S4SiSn (#82) by AM05 (remark: doubtful: it includes the strain energy of another functional's geometry) => heat of formation -0.46 eV/atom
CP2Zr6 (#12) by r2SCAN => N_4d(E_F) of Zr in states/(eV·Zr atom) 0.84, N_2p(E_F) of C in states/(eV·C atom) 0.089, N_3p(E_F) of P in states/(eV·P atom) 0.078
Ba3NdRu2O9 (P63/m) by r2SCAN => maximum atomic-sphere spin moment excluding 4f moments 1.35 μ_B, energy of the lowest competing magnetic order relative to the lowest altermagnetic order -90 meV per magnetic atom
O8TiZr3 (#121) by r2SCAN => ordinary index of refraction n_o (E ⊥ c) 2.338, n_c 2.196
Y3Sc4InN8 (Cm), neutral Sc-on-Y antisite (site 1 of 3), 32-atom cell by r2SCAN => mean outward relaxation of the nearest neighbours around the defect -0.063 Å, maximum change in position of a host atom 0.075 Å
B4VW3 (#25) by r2SCAN (remark: metallic, and in good metals electrons carry most of the heat) => ratio of bulk to shear moduli (K/G) 1.57, compressional wave velocity 6.88 km/s, sound velocity v_T (shear mode) 4.04 km/s, Debye-averaged speed of sound 4.48 km/s, Θ_D 618 K, κ_ph,min 1.8 W/m-K
KLiPRb (#186) by HSE06 => calculated lowest direct bandgap 0.770 eV
Ag3CsSSe (#156) by r²SCAN+rVV10 => NN Ag–S separation 2.39 Å, NN Ag–Se separation 2.49 Å, NN Cs–S separation 3.62 Å
Pb3ZnS2Se2 (R3m) by PBEsol => lowest ω_opt(Γ) (< 0 if imaginary) 24.65 cm^-1
LaOS (Cmce) by r2SCAN => O quadrupolar coupling constant C_Q (absolute value) 0.524 MHz, highest O NQR frequency 0.151 MHz, EFG tensor eigenvalue V_zz for S 25.8 ×10²¹ V/m², EFG asymmetry (S) 0.02, S quadrupolar coupling constant C_Q (absolute value) 43.2 MHz, highest S NQR frequency 21.6 MHz
Pt2RhSr6 (#162) by r2SCAN => N(E_F) with SOC 0.47 per eV per atom
NiTi2Zn3 (#191) by r2SCAN => real relative permittivity (n² − k²) at 633 nm -4.0, imaginary relative permittivity (2nk) at 633 nm 22